Calculations on BaCa2Mg6Sb6 (P-31m) with PET-OMat-S (machine-learned potential) yield a volume of the conventional unit cell (Z = 1) of 456.1 Å³.
With PBEsol, we obtain for Pd5InSb (P4/mmm) a volume of the unit cell of 118.4 Å³ and a number of atoms in the cell of 7.
With PBEsol, we obtain for AgCu4CdSn2Te4Se4 (P-42m) a unit cell volume of 419.0 Å³, a number of atoms in the cell of 16 and a volume per atom of 26.19 Å³.
With MACE-MPA-0 (machine-learned potential), we obtain for La4Se3O4 (Amm2) a volume of the unit cell (22 atoms) of 463.8 Å³ and a volume per atom of 21.08 Å³.
Calculations on CaIrSn (P4/nmm) with r2SCAN yield a unit cell volume of 139.3 Å³, a number of formula units Z of 2 and a volume per atom of 23.22 Å³.
Calculations on BaSrIn2O6 (Fm-3m) with LDA yield a volume of the unit cell (40 atoms) of 559.2 Å³.
Calculations on HfTiCr4 (F-43m) with r2SCAN yield a unit-cell volume of 334.8 Å³, a number of formula units Z of 4 and a volume per atom of 13.95 Å³.
Calculations on YNi2Si2 (I4/mmm) with PBE yield a unit-cell volume of 150.4 Å³ and a number of atoms in the cell of 10.
With r2SCAN, we obtain for V2Al3 (C2/m) a cell volume V (Z = 2) of 143.2 Å³.
With PBEsol+U, we obtain for SrNiF6 (R-3m) a unit cell volume (hexagonal axes, Z = 3) of 292.4 Å³.
With PBE, we obtain for rock-salt LaAs a unit cell volume of 237.9 Å³, a number of formula units Z of 4 and a volume per atom of 29.74 Å³.
With r2SCAN, we obtain for Ag2GeO3 (Cmc21) a cell volume (Z = 4) of 351.1 Å³ and a volume per atom of 14.63 Å³.
Calculations on Ba2RhNbSe6 (P-3m1) with r2SCAN+rVV10 yield a unit-cell volume of 257.9 Å³, a number of atoms in the cell of 10 and a volume per atom of 25.79 Å³.
Calculations on Y3RhPd2Ga3 (P-62m) with PBEsol yield a unit cell volume (Z = 1) of 170.0 Å³.
Calculations on Fe (Im-3m) with PBE yield a unit cell volume (2 atoms) of 22.91 Å³.
With PET-MAD-S 1.6 (machine-learned potential), we obtain for Zn2Cd3STe4 (P1) a volume of the unit cell of 303.0 Å³ and a number of formula units Z of 1.
With optPBE-vdW, we obtain for Ni8SbP2 (C2/m) a unit-cell volume of 272.4 Å³, a number of atoms in the cell of 22 and a volume per atom of 12.38 Å³.
With r2SCAN, we obtain for hcp Mg (P63/mmc) a conventional cell volume (2 atoms) of 45.14 Å³.
With HSE06, we obtain for CuGaSe2 (I-42m) a cell volume V of 394.1 Å³ and a number of atoms in the cell of 16.
Calculations on Rb2C3O3N3H (Cmcm) with r2SCAN yield a cell volume V (Z = 4) of 657.6 Å³.
With PBEsol, we obtain for K2NaZnF6 (I4/m) a unit-cell volume (Z = 2) of 285.0 Å³.
Calculations on Rb3CuO2 (R-3c) with SevenNet-0 (machine-learned potential) yield a cell volume (hexagonal axes) of 880.0 Å³ and a number of formula units Z of 6.
Calculations on PdCu7 (Fm-3m) with LDA yield a unit cell volume (Z = 4) of 366.0 Å³.
With r2SCAN+rVV10, we obtain for Ba2NCl (R-3m) a volume of the unit cell (hexagonal axes) of 327.2 Å³, a number of atoms in the cell of 12 and a volume per atom of 27.27 Å³.
Calculations on Heusler LuAu2In with r2SCAN yield a unit cell volume (Z = 4) of 324.3 Å³.
Calculations on FrAg2CuTe2 (C2/m) with r2SCAN (remark: doubtful: it relaxed to a cell whose proportions differ from the given one's by over 8%) yield a unit cell volume (12 atoms) of 466.3 Å³.
Calculations on As2Se3 (C2/m) with PBE+D3(BJ) yield a volume of the conventional unit cell of 458.1 Å³ and a number of atoms in the cell of 20.
Calculations on TlTiNbO5 (P2_1/m) with r2SCAN+rVV10 yield a volume of the unit cell (Z = 2) of 237.4 Å³.
Calculations on Sb2Se2ICl (C2/m) with r2SCAN+D3(BJ) yield a volume of the conventional unit cell of 737.3 Å³ and a number of atoms in the cell of 24.
With PBEsol+D3(BJ), we obtain for ordered Cd0.5Zn0.5 (Pm-3m) a cell volume V (2 atoms) of 33.64 Å³.
Calculations on Sr2Pt5Si3 (Ibam) with r2SCAN yield a cell volume (40 atoms) of 755.2 Å³ and a volume per atom of 18.88 Å³.
Calculations on ZrO2(NO2) (Pmmn) with r2SCAN+rVV10 yield a unit cell volume (Z = 2) of 168.0 Å³.